Computed values

Ta3MgB8 (P6/mmm) by r2SCAN → absorptive part of the interband relative permittivity at 3 eV 15, absorptive part of the interband relative permittivity at 5 eV 8.0